monoclinic Y$_{2}$CoPdO$_{6}$ (space group P2$_{1}$/c); r2SCAN+U (remark: without LO-TO splitting); top optical phonon: 591 cm⁻¹
heidornite (Na$_{2}$Ca$_{3}$B$_{5}$O$_{8}$(SO$_{4}$)$_{2}$(OH)$_{2}$Cl); DFT-r2SCAN (remark: without LO-TO splitting); top optical phonon: 3638 cm⁻¹
hexagonal Hf$_{4}$InC$_{2}$Sb (space group P$\bar{6}$m2); DFT-PBEsol (remark: without LO-TO splitting); top optical phonon: 599 cm⁻¹
rhombohedral In$_{4}$BAs$_{4}$Sb (space group R3m); DFT-r2SCAN (remark: without LO-TO splitting); top optical phonon: 598 cm⁻¹